{"formula": "Ru2Si", "sg": "Pnma", "xc": "r²SCAN", "ratio of the second-largest to the largest principal plasma energy": 0.75, "α_sol (flat surface) [%]": 37, "light transmittance τ_v of a layer of thickness 10 nm under daylight illumination [%]": 14, "LSPR quality factor −ε′/ε″ (λ = 633 nm)": 0.02, "reflectance at 633 nm [%]": 61, "polarization contrast in reflectance at 633 nm [points]": 5}
{"formula": "orthorhombic NdAu2In4", "sg": "Pnma", "xc": "r²SCAN", "resistivity–mean free path product along the worst axis [×10⁻¹⁶ Ω m²]": 48.3}